DFT results

Task: estimate the HSE06+D3 result for BiCaCs<sub>4</sub>Na<sub>3</sub>Te<sub>3</sub> [C2/m, no. 12].
Answer: conventional cell volume 1847 Å³ and number of formula units Z 4

Q: What does RPBE give for BeAlSiO4(OH) [P21/c]?
A: The volume of the conventional unit cell is 330.8 Å³ and the number of atoms in the cell is 36.

Q: What does DFT (r2SCAN) give for intermetallic HfAu<sub>5</sub>Al<sub>4</sub> [P4/mmm, no. 123]?
A: The cell volume is 167.0 Å³, the number of formula units Z is 1 and the volume per atom is 16.70 Å³.

Task: estimate the r²SCAN+rVV10 result for ClIPd [P2<sub>1</sub>/c, no. 14].
Answer: cell volume V (Z = 4) 324.8 Å³ and volume per atom 27.07 Å³

Q: What does DFT (r2SCAN) give for intermetallic Ti<sub>3</sub>Rh<sub>4</sub>Zn [R-3m, no. 166]?
A: The unit-cell volume (hexagonal axes, Z = 3) is 344.6 Å³.

Task: estimate the PET-MAD-S 1.6 (machine-learned potential) result for intermetallic Zr<sub>2</sub>AgIn [Cmmm, no. 65].
Answer: unit cell volume (8 atoms) 166.3 Å³

Q: What does PET-OMat-S+D3(BJ) (machine-learned potential) give for cubic S<sub>2</sub>Ti?
A: The cell volume is 883.7 Å³ and the number of atoms in the cell is 48.

Task: estimate the GFN1-xTB (tight binding) result for C<sub>6</sub>GeSi<sub>5</sub> [P3m1, no. 156].
Answer: cell volume V 143.1 Å³ and number of atoms in the cell 12

Task: estimate the SevenNet-l3i5+D3(BJ) (machine-learned potential) result for MgZn<sub>2</sub>CdO<sub>4</sub> (magnesium zinc cadmium oxide) [Pm, no. 6].
Answer: volume of the unit cell 105.1 Å³ and number of formula units Z 1

Q: What does hybrid DFT (HSE06) give for Rh2Ir5Pt [C222]?
A: The cell volume is 223.4 Å³ and the number of formula units Z is 2.

Q: What does DFT (r2SCAN) give for Sc<sub>5</sub>MgSi (scandium magnesium silicide) [P2<sub>1</sub>/m, no. 11]?
A: The volume of the unit cell is 1278 Å³ and the number of atoms in the cell is 56.

Q: What does rev-vdW-DF2 give for PSnTe<sub>3</sub> [C2/m, no. 12]?
A: The unit-cell volume (Z = 4) is 663.5 Å³ and the volume per atom is 33.17 Å³.

Task: estimate the vdW-DF3-opt2 result for intermetallic CaScCu<sub>2</sub>Ga<sub>2</sub> [P-3m1, no. 164].
Answer: volume of the conventional unit cell (Z = 1) 108.2 Å³

Q: What does vdW-DF-C09 give for MgSc2Sn [P4/mmm]?
A: The volume of the unit cell (Z = 1) is 86.85 Å³.

Q: What does DFT (PBEsol) give for LuRh<sub>2</sub>B<sub>2</sub> (lutetium rhodium boride) [I4/mmm, no. 139]?
A: The volume of the unit cell (10 atoms) is 123.5 Å³.

Task: estimate the DFT (PBE) result for Na3SbTe4 [P-43m].
Answer: unit cell volume 459.1 Å³ and number of formula units Z 1